Simulation summary

When Ba₃Zn₂Bi₄ [C2/m] is calculated with r2SCAN+rVV10, the ε_2^inter(0.5 eV) is 29, the ε_2^inter(0.75 eV) is 20, the ε_2^inter(1 eV) is 9.7, the ε_2^inter(1.25 eV) is 13, the ε_2^inter(1.5 eV) is 13 and the ε_2^inter(2 eV) is 13.
When AlGaSnI₆ [R3] is calculated with PBE0 (remark: doubtful: it includes the strain energy of another functional's geometry), the ΔH_mix relative to Ga₂SnI₆ (R3) and Al₂SnI₆ (R3) is -13.64 meV atom⁻¹.
We ran r²SCAN on a self-trapped electron in Hg₂ZnS₃ [Cmc2₁] (remark: no self-trapped carrier was found) and found that its E_trap is 0.00 eV.
When orthorhombic NaTaO₃ [Pnma] is calculated with r²SCAN, the calculated density is 7.15 g cm⁻³ and the energy of cohesion is 6.41 eV atom⁻¹. In the lab, it shows a density of 7.119 g/cm³ (perovskite type, X-ray cell volume).
We ran r²SCAN on Ga4SiO8 [C2/m] (at 600 K) and found that its force from third-order IFCs as % of that from second-order IFCs at classical thermal displacements is 18, its percentage of the inverse lifetime of heat-carrying phonons due to four-phonon collisions is 11 and its Wigner coherence term as a percentage of total κ_L is 14.
When BSb [F4̄3m] is calculated with HSE06, the assured DOS mass m_d* for holes from HSE06 is 0.52 m₀.
We ran PET-OMat-S (machine-learned potential) on Cs2SnGeI6 [Fm-3m] (1 + 1 superlattice) and found that its bulk modulus B is 17 GPa.
When SrSiF₆ [Fm3̄m] (on the lattice of SrTiF6) is calculated with r²SCAN, the average nearest-neighbour interatomic distance is 1.821 Å and the mean distance d_avg of the 6 nearest atoms from the Si site is 1.714 Å.
When Ca₂BiCrO₆ [P2₁/m] is calculated with HSE06, the magnitude of the largest Cr magnetic moment within atomic spheres is 2.48 μB.
When As on Te's site next to a vacancy of Cd in zinc-blende CdTe [F-43m] is calculated with HSE06 (remark: As_Te–v_Cd(+2) can rearrange into a lower defect; As_Te–v_Cd can rearrange into a lower defect), the metastable transition level ε(2+/+) measured from the VBM is 0.63 eV and the metastable transition level ε(2+/+) measured down from the CBM is 0.88 eV.
We ran HSE12 on Ag₄Cu(110) surface [I4/m] (13.4 Å film) and found that its calculated E_gap is 0.00 eV.
We ran HSE06 + spin-orbit coupling on holes in rock-salt LaAs and found that its Seebeck coefficient at 900 K and a carrier concentration of 1e+18 cm⁻³ is -44 μV K⁻¹, its Seebeck coefficient at 900 K and a carrier concentration of 1e+19 cm⁻³ is -38 μV K⁻¹, its Seebeck coefficient at 900 K and a carrier concentration of 1e+20 cm⁻³ is 31 μV K⁻¹ and its Seebeck coefficient at 900 K and a carrier concentration of 1e+21 cm⁻³ is 109 μV K⁻¹.
We ran r2SCAN + spin-orbit coupling on Co2FeGe [P4/mmm] and found that its orbital contribution to the Co magnetic moment with spins oriented along the c axis is 0.047 μB and its Co orbital magnetic moment (spin quantization axis along a) is 0.044 μB.
We ran r2SCAN+U on CrO(110) surface [Cccm] (terminated by a half-occupied layer of Cr, with CrO₂ beneath) and found that its azimuthally averaged tensile surface stress is 0.6 N/m.
We ran r2SCAN+U on CaPu(PO₄)₂ [C2/m] and found that its avg. Bader charge (Ca) is 1.70 e, its avg. Bader charge (Pu) is 2.66 e, its avg. Bader charge (P) is 3.87 e and its avg. Bader charge (O) is -1.51 e.
We ran v2-sregTM on Ca₄GeSe₅ [I4] and found that its hole conductivity effective mass (directional harmonic mean) is 0.554 m₀.